Calculated properties

Task: estimate the a photodiode's simulation (drift-diffusion, with HSE06's gap and AMSET on r2SCAN's bands) result for CuCd2GaTe4 (space group I-42m).
Answer: saturation current density 7347.2 A/cm² and quantum efficiency at 470 nm 100 %